Calculated properties

Within PET-OMat-S+D3(BJ) (machine-learned potential), Al8Te4Se3S in P3m1 is found to have a cell volume V of 431.2 Å³ and a number of atoms in the cell of 16. Within DFT (r2SCAN), BCa$_2$N$_5$ in No. 123 is found to have a cell volume V (Z = 1) of 111.3 Å³ and a volume per atom of 13.91 Å³. Cl$_6$NaRbTc in No. 163 was studied in r²SCAN+rVV10, where its cell volume equals 540.7 Å³ and its number of atoms in the cell equals 18. Co$_2$CuLi$_2$O$_6$ in No. 12 was studied in DFT (r2SCAN), where its unit-cell volume equals 196.0 Å³ and its number of atoms in the cell equals 22. NPSi$_2$ in No. 10 was studied in PET-MAD-S 1.6 (machine-learned potential), where its volume of the unit cell (Z = 2) equals 131.0 Å³. Within DFT (r2SCAN), GeNbPt in No. 62 is found to have a conventional cell volume (12 atoms) of 192.4 Å³. In4TiRu(BO3)6 in P-1 was studied in DFT (r2SCAN), where its cell volume equals 302.1 Å³ and its number of atoms in the cell equals 30. Within rVV10, orthorhombic iodine is found to have a cell volume (8 atoms) of 331.8 Å³. B$_2$PbS$_2$Se$_2$ in No. 5 was studied in WC, where its unit-cell volume (Z = 2) equals 280.9 Å³ and its volume per atom equals 20.06 Å³. Within DFT (r2SCAN), NiRb$_2$Se$_3$ in No. 2 is found to have a unit cell volume of 359.2 Å³ and a number of formula units Z of 2. CoP$_4$Sr$_5$ in No. 63 was studied in DFT (r2SCAN), where its volume of the unit cell (80 atoms) equals 2498 Å³. cubic calcium titanium oxide was studied in SevenNet-0+D3(BJ) (machine-learned potential), where its volume of the conventional unit cell equals 57.65 Å³ and its number of formula units Z equals 1. CaO$_4$Zn$_3$ in No. 156 was studied in MACE-MPA-0 (machine-learned potential), where its unit cell volume equals 110.1 Å³ and its number of formula units Z equals 1. Within r²SCAN+rVV10, As$_2$Cs$_3$Cu$_2$Rb in No. 6 is found to have a unit cell volume of 263.0 Å³ and a number of formula units Z of 1. MgGeTeO6 in P42nm was studied in r²SCAN+U+rVV10, where its volume of the conventional unit cell equals 183.8 Å³ and its number of formula units Z equals 2. CdMgSe$_2$ in No. 156 was studied in MACE-MPA-0+D3(BJ) (machine-learned potential), where its unit-cell volume (4 atoms) equals 110.2 Å³. AsClMg$_2$ in No. 166 was studied in HSE06+D3, where its cell volume (hexagonal axes) equals 297.8 Å³ and its number of formula units Z equals 3. Within DFT-PBE, SiC in R-3m is found to have a unit cell volume (hexagonal axes) of 133.5 Å³ and a number of formula units Z of 6. Within DFT (r2SCAN), CaGa$_2$Li$_3$ in No. 12 is found to have a unit-cell volume (Z = 4) of 463.9 Å³. NaPbO(AsO4) in C2/c was studied in DFT (r2SCAN), where its cell volume V equals 437.8 Å³ and its number of formula units Z equals 4. Within DFT (r2SCAN), CoNbSi in No. 189 is found to have a cell volume of 119.4 Å³ and a number of atoms in the cell of 9. SiO$_2$ (silicon dioxide) in No. 1 was studied in PET-MAD-S 1.6 (machine-learned potential), where its volume of the conventional unit cell equals 204.4 Å³ and its number of formula units Z equals 4. Within r²SCAN+rVV10, ReSSe in No. 164 is found to have a volume of the conventional unit cell (6 atoms) of 113.4 Å³. Ge$_4$NiOsY$_2$ in No. 6 was studied in DFT-PBEsol, where its conventional cell volume (Z = 1) equals 145.5 Å³. Cl in Cmce was studied in rev-vdW-DF2, where its cell volume (8 atoms) equals 204.5 Å³ and its volume per atom equals 25.56 Å³. HfN$_2$Ti in No. 59 was studied in DFT-PBEsol, where its volume of the conventional unit cell equals 83.28 Å³, its number of formula units Z equals 2 and its volume per atom equals 10.41 Å³. PdAgO2 in Pmna was studied in hybrid DFT (HSE06), where its unit cell volume equals 107.3 Å³, its number of atoms in the cell equals 8 and its volume per atom equals 13.41 Å³. Within SevenNet-l3i5 (machine-learned potential), CoEuGe$_3$ in No. 107 is found to have a unit-cell volume of 186.0 Å³ and a number of formula units Z of 2. Within hybrid DFT (HSE06), BaIBr in Pnma is found to have a unit-cell volume (Z = 4) of 455.2 Å³. CuGaHg$_2$SSe$_3$ in No. 8 was studied in DFT (r2SCAN), where its volume of the conventional unit cell (16 atoms) equals 393.1 Å³. Within SevenNet-l3i5 (machine-learned potential), AlPdPt$_2$Ti$_3$Zn$_2$ in No. 38 is found to have a cell volume of 277.4 Å³ and a number of formula units Z of 2. Cd$_2$MgSTe$_2$ in No. 156 was studied in DFT (r2SCAN), where its unit-cell volume (Z = 1) equals 185.9 Å³.